At the self-consistent phonons (a learned potential corrected by r²SCAN, on DFT's structure as the potential relaxed it when warm) level, roquesite (CuInS2) (temperature: 300) shows a SCPH phonon free energy at 300 K using a machine-learned potential corrected to r2SCAN of -18.7 meV/atom, a vibrational entropy at 300 K from SCPH with an r2SCAN-corrected machine-learning potential of 132.8 J/(mol K) and a SCPH stabilisation temperature with a machine-learned force field corrected to the r2SCAN level of 0.0 K.
At the self-consistent phonons (a learned potential corrected by r²SCAN, on DFT's structure as the potential relaxed it when warm) level, CuScTe2 (space group P2_1/m) (temperature: 300) shows a SCPH phonon free energy at 300 K using a machine-learned potential corrected to r2SCAN of -42.9 meV/atom, a vibrational entropy at 300 K from SCPH with an r2SCAN-corrected machine-learning potential of 158.4 J/(mol K), a SCPH stabilisation temperature with a machine-learned force field corrected to the r2SCAN level of 0.0 K and an anharmonicity measure σ^A at 300 K without zero-point motion (SCPH, r2SCAN-corrected potential) of 0.27.
At the self-consistent phonons (a learned potential corrected by r²SCAN, on DFT's structure as the potential relaxed it when warm) level, AcMgGeH (space group P-6m2) (temperature: 300) shows a SCPH phonon free energy at 300 K using a machine-learned potential corrected to r2SCAN of 11.5 meV/atom, a vibrational entropy at 300 K from SCPH with an r2SCAN-corrected machine-learning potential of 112.8 J/(mol K) and a SCPH stabilisation temperature with a machine-learned force field corrected to the r2SCAN level of 0.0 K.
According to self-consistent phonons (a learned potential corrected by r²SCAN, on DFT's structure as the potential relaxed it when warm), SrZn2N2 (space group P-3m1) (temperature: 300) has a SCPH phonon free energy at 300 K using a machine-learned potential corrected to r2SCAN of 12.2 meV/atom, a vibrational entropy at 300 K from SCPH with an r2SCAN-corrected machine-learning potential of 124.5 J/(mol K) and a SCPH stabilisation temperature with a machine-learned force field corrected to the r2SCAN level of 0.0 K.
At the self-consistent phonons (a learned potential corrected by r²SCAN, on DFT's structure as the potential relaxed it when warm) level, Rb2Sn2O3 (space group R-3m) (temperature: 300) shows a SCPH phonon free energy at 300 K using a machine-learned potential corrected to r2SCAN of -21.4 meV/atom, a vibrational entropy at 300 K from SCPH with an r2SCAN-corrected machine-learning potential of 243.6 J/(mol K) and a SCPH stabilisation temperature with a machine-learned force field corrected to the r2SCAN level of 0.0 K.
According to self-consistent phonons (a learned potential corrected by r²SCAN, on DFT's structure as the potential relaxed it when warm), Sn2Re6Se11 (space group R-3c) (temperature: 300) has a SCPH phonon free energy at 300 K using a machine-learned potential corrected to r2SCAN of -28.2 meV/atom, a vibrational entropy at 300 K from SCPH with an r2SCAN-corrected machine-learning potential of 676 J/(mol K) and an anharmonicity measure σ^A at 300 K without zero-point motion (SCPH, r2SCAN-corrected potential) of 0.19.
At the self-consistent phonons (a learned potential corrected by r²SCAN+rVV10, on DFT's structure as the potential relaxed it when warm) level, RbRhTe2 (space group R-3m) (temperature: 300) shows a SCPH phonon free energy at 300 K using a machine-learned potential corrected to r2SCAN of -48.5 meV/atom, a vibrational entropy at 300 K from SCPH with an r2SCAN-corrected machine-learning potential of 164.8 J/(mol K) and a SCPH stabilisation temperature with a machine-learned force field corrected to the r2SCAN level of 0.0 K.
At the self-consistent phonons (a learned potential corrected by r²SCAN, on DFT's structure as the potential relaxed it when warm) level, AgAuO2 (space group P21/c) (temperature: 300) shows a SCPH phonon free energy at 300 K using a machine-learned potential corrected to r2SCAN of 6.3 meV/atom, a vibrational entropy at 300 K from SCPH with an r2SCAN-corrected machine-learning potential of 114.0 J/(mol K) and a SCPH stabilisation temperature with a machine-learned force field corrected to the r2SCAN level of 0.0 K.
At the self-consistent phonons (a learned potential corrected by r²SCAN, on DFT's structure as the potential relaxed it when warm) level, cubic CsSnCl3 (temperature: 300) shows a SCPH phonon free energy at 300 K using a machine-learned potential corrected to r2SCAN of -87.7 meV/atom, a vibrational entropy at 300 K from SCPH with an r2SCAN-corrected machine-learning potential of 257.5 J/(mol K) and a SCPH stabilisation temperature with a machine-learned force field corrected to the r2SCAN level of 260 K.
At the self-consistent phonons (a learned potential corrected by r²SCAN, on DFT's structure as the potential relaxed it when warm) level, BeZn2P2 (space group I-42d) (temperature: 300) shows a SCPH phonon free energy at 300 K using a machine-learned potential corrected to r2SCAN of 0.6 meV/atom, a vibrational entropy at 300 K from SCPH with an r2SCAN-corrected machine-learning potential of 138.5 J/(mol K) and a SCPH stabilisation temperature with a machine-learned force field corrected to the r2SCAN level of 0.0 K.